At the PBEsol level, AgHg2GaSe2S2 [No. 42] shows an average volume per atom of 24.8 A^3/atom.
According to r2SCAN with HSE06 band edges, Si_Sb in double perovskite Sr2ScSbO6 [No. 14] (remark: further charges may be stable) has a free-to-bound emission linewidth at room temperature (electron capture in charge state 0) of 0.74 eV.
According to r2SCAN+rVV10, Fm-3m Cu(111) on P-3m1 Nd2O2S(0001) (remark: this method failed a lab check: work of separation) has a work per unit area to separate the interface into two free surfaces of 1.07 J m-2.
According to r2SCAN+U+rVV10, CsNaFe2I8 [No. 147] has an in-plane (ab) electron effective mass of 9.8 m_e and an electron effective mass along [001] of 38 m_e.
At the r2SCAN level, V2CoNiIr2Al2 [No. 115] shows a mean imaginary part of the interband dielectric function from 800 to 2500 nm of 27.
According to r2SCAN, Sc5Pb3 [No. 193] has a ρ_calc of 7.24 g/cm³.
At the r2SCAN+rVV10 level, Ba3P2O8 (0001) [R-3m]/MoS2 (0001) [P63/mmc] shows a work per unit area to separate the interface into two free surfaces of 0.33 J m-2, a shortest film–substrate distance of 3.48 Å and a dipole-induced potential shift at the interface of -0.43 eV.
At the r2SCAN level, Ca2InGaS5 [Cmc21] shows a number of electrons in occupied 3p states per S atom of 4.9 and a DOS-weighted average of E − E_VBM over occupied S 3p states of -1.86 eV.
According to r2SCAN, α-SrSiO3 (ε_biax = +0.8% in the (100) plane) has a lowest ω_opt(Γ) (< 0 if imaginary) of 87.48 cm^-1.
According to PBEsol, BaCa2Br6 [P-31m] (+2.4% uniaxial strain along [0001], other dimensions held) has an E(ε) − E(0) of 1.415 meV/atom and a tension-positive uniaxial stress of 0.522 GPa.
According to r2SCAN, HfTiNi4 [No. 216] has a shear elastic modulus of 82.3 GPa, an E of 217 GPa, a ν of 0.32, a ρ_calc of 9.93 g/cm³ and a hydrostatic bulk modulus of 197 GPa.
At the strained cells' stresses (r2SCAN+rVV10) level, Sn3As3P [I213] (temperature: 900, bands: hse06, carriers: holes, doping: 19) shows a P-wave modulus (AMSET input) of 83 GPa.
According to HSE06, MoSeI [No. 216] has a computed minimum vertical gap between the valence and conduction bands of 1.83 eV, a computed band gap in the presence of spin-orbit coupling of 1.66 eV and a computed lowest direct bandgap including spin-orbit interaction of 1.76 eV.
At the HSE06 level, H migration by the interstitial mechanism in GaN [P63mc] (wurtzite, charge +1) shows a migration energy for two-dimensional diffusion in the (0 0 1) plane of 1.06 eV.
According to HSE06+D3, Te2Se [No. 160] has a low-frequency dielectric constant of 138.6.
According to r2SCAN+rVV10, LiCdTeI [No. 160] has a ΔHf of -0.89 eV/atom.